Simulation summary

## orthorhombic BaMg<sub>2</sub>O<sub>3</sub> (Immm, orthorhombic)
r2SCAN results
⟨ħω_LO⟩: 56 meV

## tetragonal In<sub>2</sub>SnTe<sub>4</sub> (I-4, tetragonal)
r²SCAN+rVV10 and r²SCAN results
⟨ħω_LO⟩: 14 meV

## orthorhombic Sc<sub>2</sub>Se<sub>2</sub>Te (Immm, orthorhombic)
r²SCAN+rVV10 and r²SCAN results
⟨ħω_LO⟩: 34 meV

## monoclinic Ge<sub>2</sub>SSe<sub>3</sub> (Cm, monoclinic)
r²SCAN+rVV10 and r²SCAN results
⟨ħω_LO⟩: 35 meV

## BaBiO2F (P21/m)
r2SCAN results
⟨ħω_LO⟩: 47 meV

## cubic Se<sub>3</sub>TeZn<sub>4</sub> (P-43m, cubic)
r²SCAN+rVV10 and r²SCAN results
⟨ħω_LO⟩: 30 meV

## tetragonal FS<sub>2</sub>ScSr (P4/mmm, tetragonal)
r2SCAN results
⟨ħω_LO⟩: 38 meV

## LaAgTeSe (P21/c)
r²SCAN+rVV10 and r²SCAN results
⟨ħω_LO⟩: 19 meV

## tetragonal BaIn<sub>2</sub>Te<sub>4</sub> (I422, tetragonal)
r²SCAN+rVV10 and r²SCAN results
⟨ħω_LO⟩: 17 meV

## BaTi(PO4)2 (C2/m)
r2SCAN results
⟨ħω_LO⟩: 66 meV

## AgGaSiS4 (I-4)
r2SCAN results
⟨ħω_LO⟩: 36 meV

## orthorhombic CaCuSTe<sub>2</sub>Y (Cmcm, orthorhombic)
r2SCAN results
⟨ħω_LO⟩: 26 meV

## BiRuS (P21/c)
r2SCAN results
⟨ħω_LO⟩: 28 meV

## Ca3Ga2P4 (Pnnm)
r2SCAN results
⟨ħω_LO⟩: 37 meV

## tetragonal GaInMgTe<sub>4</sub> (I-4, tetragonal)
r²SCAN+rVV10 and r²SCAN results
⟨ħω_LO⟩: 24 meV

## rhombohedral KO<sub>2</sub>Y (R-3m, rhombohedral)
r2SCAN results
⟨ħω_LO⟩: 64 meV